DFT results

rhombohedral B13N2 | HSE | computed VBM–CBM gap: 0.00 eV
In2Ta3S6 in R32 | r²SCAN | R(450 nm): 41 % | R(550 nm): 29 % | R(633 nm): 35 % | R(650 nm): 37 %